First-principles data

Task: estimate the DFT-r2SCAN result for GaZn$_{2}$AuLa (#44).
Answer: average QTAIM atomic volume of La 22.8 Å³, average QTAIM atomic volume of Au 25.0 Å³, average QTAIM atomic volume of Zn 17.0 Å³ and average QTAIM atomic volume of Ga 18.7 Å³

Q: What does DFT-r2SCAN give for SnZnMg$_{14}$ (#38)?
A: The average QTAIM atomic volume of Mg is 14.9 Å³, the average QTAIM atomic volume of Zn is 35.7 Å³ and the average QTAIM atomic volume of Sn is 49.3 Å³.